Computed values

r²SCAN+rVV10 shifted to the HSE06 gap predicts that Ba3Sb2Se7 (C2/c) has a static index of refraction (electronic only) of 2.60, a clamped-ion dielectric permittivity ε(∞) of 6.76, a n at 589 nm of 3.21, a birefringence Δn at long wavelengths of 0.116, an optical anisotropy Δn (589 nm) of 0.485 and a direct optical absorption onset E_onset at 1 μm⁻¹ of 2.05 eV. r²SCAN shifted to the HSE06 gap gives tetragonal Gd2CaS2F4 (No. 139) a static index of refraction (electronic only) of 2.13, a clamped-ion dielectric permittivity ε(∞) of 4.52, a n at 589 nm of 2.21, a birefringence Δn at long wavelengths of 0.144, an optical anisotropy Δn (589 nm) of 0.184 and a direct optical absorption onset E_onset at 1 μm⁻¹ of 3.19 eV. r²SCAN shifted to the HSE06 gap gives tetragonal Cs3SrAg2S7C7N7 (No. 121) a static index of refraction (electronic only) of 1.84, a clamped-ion dielectric permittivity ε(∞) of 3.38, a n at 589 nm of 1.89, a birefringence Δn at long wavelengths of 0.132, an optical anisotropy Δn (589 nm) of 0.149 and a V_d of 24. r²SCAN+rVV10 shifted to the HSE06 gap predicts that orthorhombic AgLi2Br3 (No. 44) has a static index of refraction (electronic only) of 1.77, a clamped-ion dielectric permittivity ε(∞) of 3.13, a n at 589 nm of 1.80, a birefringence Δn at long wavelengths of 0.011, an optical anisotropy Δn (589 nm) of 0.012 and a V_d of 32. r²SCAN shifted to the HSE06 gap gives monoclinic Ru2MgSr6O12 (No. 12) a static index of refraction (electronic only) of 2.24, a clamped-ion dielectric permittivity ε(∞) of 5.03, a n at 589 nm of 2.48, a birefringence Δn at long wavelengths of 0.128, an optical anisotropy Δn (589 nm) of 0.284 and a direct optical absorption onset E_onset at 1 μm⁻¹ of 2.66 eV. r²SCAN shifted to the HSE06 gap gives trigonal RbSbSeO6 (No. 149) a static index of refraction (electronic only) of 1.74, a clamped-ion dielectric permittivity ε(∞) of 3.02, a n at 589 nm of 1.76, a birefringence Δn at long wavelengths of 0.071, an optical anisotropy Δn (589 nm) of 0.078 and a V_d of 40. r²SCAN+rVV10 shifted to the HSE06 gap predicts that Ho2MgSe4 (Fd-3m) (remark: 4f levels left out) has a static index of refraction (electronic only) of 2.40, a clamped-ion dielectric permittivity ε(∞) of 5.77, a n at 589 nm of 2.57, a direct optical absorption onset E_onset at 1 μm⁻¹ of 3.03 eV, a calculated absorption onset relative to the band gap of 0.89 eV and a direct optical absorption onset E_onset at 10 μm⁻¹ of 3.46 eV. r²SCAN shifted to the HSE06 gap gives Cs3Sr2NpO6 (C2/m) a static index of refraction (electronic only) of 1.85, a clamped-ion dielectric permittivity ε(∞) of 3.43, a n at 589 nm of 1.88, a birefringence Δn at long wavelengths of 0.039, an optical anisotropy Δn (589 nm) of 0.039 and a V_d of 36. r²SCAN+rVV10 shifted to the HSE06 gap predicts that monoclinic SnCdBr4 (No. 12) has a static index of refraction (electronic only) of 2.18, a clamped-ion dielectric permittivity ε(∞) of 4.74, a n at 589 nm of 2.29, a birefringence Δn at long wavelengths of 0.095, an optical anisotropy Δn (589 nm) of 0.106 and a V_d of 14. r²SCAN+U shifted to the HSE06 gap gives triclinic VMgP2O7 (No. 2) a static index of refraction (electronic only) of 1.68, a clamped-ion dielectric permittivity ε(∞) of 2.83, a n at 589 nm of 1.70, a birefringence Δn at long wavelengths of 0.034, an optical anisotropy Δn (589 nm) of 0.037 and a V_d of 64. r²SCAN+rVV10 shifted to the HSE06 gap predicts that rhombohedral Tl2CsSbBr6 (No. 146) has a static index of refraction (electronic only) of 2.06, a clamped-ion dielectric permittivity ε(∞) of 4.24, a n at 589 nm of 2.18, a birefringence Δn at long wavelengths of 0.018, an optical anisotropy Δn (589 nm) of 0.021 and a V_d of 12. r²SCAN+rVV10 shifted to the HSE06 gap predicts that KGaBiH (P3m1) has a static index of refraction (electronic only) of 3.47, a clamped-ion dielectric permittivity ε(∞) of 12.1, a n at 589 nm of 3.23, a birefringence Δn at long wavelengths of 1.442, an optical anisotropy Δn (589 nm) of 0.829 and a direct optical absorption onset E_onset at 1 μm⁻¹ of 0.46 eV. r²SCAN shifted to the HSE06 gap gives monoclinic PdCo2Rb2S4 (No. 12) a static index of refraction (electronic only) of 2.48, a clamped-ion dielectric permittivity ε(∞) of 6.13, a n at 589 nm of 2.89, a birefringence Δn at long wavelengths of 0.347, an optical anisotropy Δn (589 nm) of 0.659 and a direct optical absorption onset E_onset at 1 μm⁻¹ of 2.27 eV. r²SCAN+rVV10 shifted to the HSE06 gap gives C6H24F6N2O2Sn (C2/m) a static index of refraction (electronic only) of 1.45, a clamped-ion dielectric permittivity ε(∞) of 2.10, a n at 589 nm of 1.46, a birefringence Δn at long wavelengths of 0.012, an optical anisotropy Δn (589 nm) of 0.012 and a V_d of 86. r²SCAN+rVV10 shifted to the HSE06 gap gives monoclinic C7H4Ag3O5P (No. 14) a static index of refraction (electronic only) of 1.96, a clamped-ion dielectric permittivity ε(∞) of 3.83, a n at 589 nm of 2.02, a birefringence Δn at long wavelengths of 0.241, an optical anisotropy Δn (589 nm) of 0.283 and a V_d of 19. r²SCAN shifted to the HSE06 gap predicts that orthorhombic Bi2FrF7 (No. 65) has a static index of refraction (electronic only) of 1.68, a clamped-ion dielectric permittivity ε(∞) of 2.84, a n at 589 nm of 1.71, a birefringence Δn at long wavelengths of 0.040, an optical anisotropy Δn (589 nm) of 0.054 and a V_d of 33. r²SCAN+rVV10 shifted to the HSE06 gap predicts that Cs2NbI4Br2 (I4/mmm) has a static index of refraction (electronic only) of 2.09, a clamped-ion dielectric permittivity ε(∞) of 4.38, a n at 589 nm of 2.26, a birefringence Δn at long wavelengths of 0.028, an optical anisotropy Δn (589 nm) of 0.065 and a direct optical absorption onset E_onset at 1 μm⁻¹ of 2.61 eV. r²SCAN shifted to the HSE06 gap gives LiDyS2 (R-3m) a static index of refraction (electronic only) of 2.32, a clamped-ion dielectric permittivity ε(∞) of 5.37, a n at 589 nm of 2.43, a birefringence Δn at long wavelengths of 0.094, an optical anisotropy Δn (589 nm) of 0.115 and a V_d of 16. r²SCAN shifted to the HSE06 gap predicts that monoclinic Cr5CsS8 (No. 12) has a static index of refraction (electronic only) of 2.84, a clamped-ion dielectric permittivity ε(∞) of 8.09, a n at 589 nm of 3.34, a birefringence Δn at long wavelengths of 0.153, an optical anisotropy Δn (589 nm) of 0.154 and a direct optical absorption onset E_onset at 1 μm⁻¹ of 2.23 eV. r²SCAN+rVV10 shifted to the HSE06 gap gives triclinic C8H12F6N4O6S2Zn (No. 2) a static index of refraction (electronic only) of 1.55, a clamped-ion dielectric permittivity ε(∞) of 2.41, a n at 589 nm of 1.57, a birefringence Δn at long wavelengths of 0.107, an optical anisotropy Δn (589 nm) of 0.114 and a V_d of 61. r²SCAN shifted to the HSE06 gap predicts that Ag2AlBS4 (I-4) has a static index of refraction (electronic only) of 2.41, a clamped-ion dielectric permittivity ε(∞) of 5.83, a n at 589 nm of 2.52, a birefringence Δn at long wavelengths of 0.075, an optical anisotropy Δn (589 nm) of 0.084 and a V_d of 17. r²SCAN+rVV10 shifted to the HSE06 gap predicts that monoclinic Pb2TlNaCl8 (No. 10) has a static index of refraction (electronic only) of 1.99, a clamped-ion dielectric permittivity ε(∞) of 3.98, a n at 589 nm of 2.12, a birefringence Δn at long wavelengths of 0.032, an optical anisotropy Δn (589 nm) of 0.081 and a direct optical absorption onset E_onset at 1 μm⁻¹ of 2.53 eV. r²SCAN+rVV10 shifted to the HSE06 gap gives triclinic C16H18N2O (No. 2) a static index of refraction (electronic only) of 1.73, a clamped-ion dielectric permittivity ε(∞) of 2.98, a n at 589 nm of 1.77, a birefringence Δn at long wavelengths of 0.235, an optical anisotropy Δn (589 nm) of 0.268 and a V_d of 23. r²SCAN+rVV10 shifted to the HSE06 gap predicts that triclinic C2H6TeSBr4 (No. 2) has a static index of refraction (electronic only) of 2.25, a clamped-ion dielectric permittivity ε(∞) of 5.06, a n at 589 nm of 2.49, a birefringence Δn at long wavelengths of 0.081, an optical anisotropy Δn (589 nm) of 0.127 and a direct optical absorption onset E_onset at 1 μm⁻¹ of 2.67 eV.